Task: estimate the r²SCAN result for MnPF (space group P-1).
Answer: field gradient Vzz (Mn) 2.80 ×10²¹ V/m², field gradient's asymmetry (Mn) 0.14, quadrupole coupling size (Mn) 22.3 MHz, highest NQR line (Mn) 6.67 MHz, field gradient Vzz (P) 9.65 ×10²¹ V/m² and field gradient's asymmetry (P) 0.49

Q: What does r²SCAN give for InTi4Se8 (space group F-43m)?
A: The field gradient Vzz (In) is 0.00 ×10²¹ V/m², the field gradient Vzz (Ti) is 1.42 ×10²¹ V/m², the field gradient's asymmetry (Ti) is 0.03, the quadrupole coupling size (Ti) is 8.51 MHz and the highest NQR line (Ti) is 1.82 MHz.

Q: What does r²SCAN give for Ca2Pd4As3P (space group P-4m2)?
A: The field gradient Vzz (Ca) is 0.12 ×10²¹ V/m², the field gradient's asymmetry (Ca) is 0.21, the quadrupole coupling size (Ca) is 0.119 MHz, the highest NQR line (Ca) is 0.025 MHz, the field gradient Vzz (P) is -3.90 ×10²¹ V/m² and the field gradient's asymmetry (P) is 0.00.

Q: What does r²SCAN+U give for LiNiF4 (space group C2/m)?
A: The field gradient Vzz (Li) is -0.045 ×10²¹ V/m², the field gradient's asymmetry (Li) is 0.47, the quadrupole coupling size (Li) is 0.044 MHz, the highest NQR line (Li) is 0.023 MHz, the field gradient Vzz (Ni) is -7.57 ×10²¹ V/m² and the field gradient's asymmetry (Ni) is 0.30.

Q: What does r²SCAN+rVV10 give for C3H6Cl4N3O2P3 (space group Cmc21)?
A: The field gradient Vzz (O) is 15.2 ×10²¹ V/m², the field gradient's asymmetry (O) is 0.75, the quadrupole coupling size (O) is 9.40 MHz and the highest NQR line (O) is 2.59 MHz.

Q: What does r²SCAN give for BaCuTe2S4 (space group I-42m)?
A: The field gradient Vzz (Ba) is -5.22 ×10²¹ V/m², the field gradient's asymmetry (Ba) is 0.00, the quadrupole coupling size (Ba) is 29.8 MHz, the highest NQR line (Ba) is 14.9 MHz, the field gradient Vzz (Cu) is -1.57 ×10²¹ V/m² and the field gradient's asymmetry (Cu) is 0.00.

Q: What does r²SCAN give for La2MgIr2Al (space group Ibam)?
A: The field gradient Vzz (La) is 1.85 ×10²¹ V/m², the quadrupole coupling size (La) is 9.22 MHz, the highest NQR line (La) is 1.97 MHz, the field gradient Vzz (Mg) is 0.24 ×10²¹ V/m² and the field gradient's asymmetry (Mg) is 0.30.

Q: What does r²SCAN give for ZnTeO4 (space group Pnc2)?
A: The field gradient Vzz (Zn) is -3.55 ×10²¹ V/m², the field gradient's asymmetry (Zn) is 0.26, the quadrupole coupling size (Zn) is 10.5 MHz, the highest NQR line (Zn) is 3.10 MHz, the field gradient Vzz (Te) is -25.8 ×10²¹ V/m² and the field gradient's asymmetry (Te) is 0.07.